- orthorhombic ZrGeSi₂O₈ (space group Imm2, orthorhombic): PBEsol unit cell volume 229.2 Å³, number of formula units Z 2, volume per atom 9.552 Å³
- Zn2Ge2As3P (space group C2): r2SCAN unit cell volume (16 atoms) 349.5 Å³, volume per atom 21.84 Å³
- hexagonal SnGe₅ (space group P6₃mc, hexagonal): GFN1-xTB (tight binding) unit cell volume 306.2 Å³, number of formula units Z 2, volume per atom 25.52 Å³
- triclinic Na₅Nb₂Se₈I₅ (space group P1, triclinic): r2SCAN+rVV10 unit cell volume (20 atoms) 604.2 Å³, volume per atom 30.21 Å³
- orthorhombic chromium tantalate (space group Cmmm, orthorhombic): r2SCAN+U+rVV10 unit cell volume (Z = 2) 129.5 Å³
- orthorhombic Cd₄HgTe₃Se₂ (space group Imm2, orthorhombic): r2SCAN unit cell volume 654.0 Å³, number of formula units Z 2, volume per atom 32.70 Å³
- Ti4Mn6AlGe (space group I4mm): r2SCAN unit cell volume 340.8 Å³, number of atoms in the cell 24
- monoclinic GeHf₂N₄ (space group Pm, monoclinic): PET-OMat-S+D3(BJ) (machine-learned potential) unit cell volume 207.5 Å³, number of atoms in the cell 14, volume per atom 14.82 Å³
- Ta3Al5 (space group Pmmm): PET-OMAD-S (machine-learned potential) unit cell volume 127.6 Å³, number of formula units Z 1, volume per atom 15.95 Å³
- orthorhombic Sr₂Y₂Ag₂SeSTe₄ (space group Amm2, orthorhombic): PBEsol unit cell volume 650.2 Å³, number of formula units Z 2
- PdZn4 (space group Immm): PET-OMAD-S (machine-learned potential) unit cell volume (10 atoms) 138.4 Å³, volume per atom 13.84 Å³
- monoclinic KAsSe₂ (space group Cc, monoclinic): PBE+D3 unit cell volume 955.2 Å³, number of atoms in the cell 32
- rhombohedral CsLi(BF₄)₂ (space group R3̄, rhombohedral): HSE06 unit cell volume (hexagonal axes) 537.1 Å³, number of formula units Z 3
- orthorhombic InAlBr₄ (space group Pnna, orthorhombic): r2SCAN unit cell volume 834.7 Å³, number of formula units Z 4, volume per atom 34.78 Å³
- orthorhombic Mo₃Rh (space group Immm, orthorhombic): MACE-MPA-0 (machine-learned potential) unit cell volume 122.9 Å³, number of formula units Z 2
- orthorhombic TaNbP₂ (space group Imm2, orthorhombic): RPBE unit cell volume 129.8 Å³, number of formula units Z 2
- monoclinic PbSi₅C₂Ge₄ (space group Cm, monoclinic): PBE unit cell volume 460.3 Å³, number of formula units Z 2
- RhCoAl2 (space group P4/mmm): RPBE unit cell volume 51.48 Å³, number of atoms in the cell 4
- C10H6Br4Cl2CuN2 (space group C2/c): r2SCAN+rVV10 unit cell volume 1498 Å³, number of formula units Z 4
- hexagonal tin carbide (space group P6₃mc, hexagonal): r2SCAN unit cell volume 128.7 Å³, number of formula units Z 4, volume per atom 16.09 Å³
- triclinic NbTa₄Mo (space group P1̄, triclinic): PET-OMat-S (machine-learned potential) unit cell volume 107.0 Å³, number of formula units Z 1
- orthorhombic LaCuHfS₄ (space group Imma, orthorhombic): PBEsol unit cell volume (28 atoms) 626.0 Å³, volume per atom 22.36 Å³
- tetragonal WFePtNi (space group P4mm, tetragonal): PET-OMat-S (machine-learned potential) unit cell volume (Z = 1) 54.64 Å³
- TiAs2O6Cl2 (space group P-3): SevenNet-0+D3(BJ) (machine-learned potential) unit cell volume 221.2 Å³, number of formula units Z 1
- tetragonal Ba₂VNbO₆ (space group P4/mmm, tetragonal): MACE-MPA-0 (machine-learned potential) unit cell volume 140.3 Å³, number of atoms in the cell 10
- rhombohedral Y₃RuSb₆ (space group R3̄m, rhombohedral): r2SCAN+rVV10 unit cell volume (hexagonal axes) 824.1 Å³, number of formula units Z 3
- orthorhombic Ni₂VSi (space group Pmm2, orthorhombic): PBE unit cell volume (Z = 1) 46.66 Å³
- orthorhombic Cs₂RuF₂I₂Br₂ (space group Fmmm, orthorhombic): PBEsol unit cell volume (36 atoms) 1222 Å³, volume per atom 33.95 Å³
- trigonal Be₁₁SnSe₁₂ (space group P3̄1m, trigonal): HSE06 unit cell volume 386.6 Å³, number of atoms in the cell 24
- monoclinic NaMgHgF₅ (space group C2/c, monoclinic): r2SCAN unit cell volume 463.7 Å³, number of atoms in the cell 32, volume per atom 14.49 Å³
- orthorhombic W₃TaB₄ (space group Amm2, orthorhombic): PBEsol unit cell volume 167.6 Å³, number of formula units Z 2, volume per atom 10.47 Å³
- NaAuH2S2 (space group Pm): r2SCAN unit cell volume (6 atoms) 104.6 Å³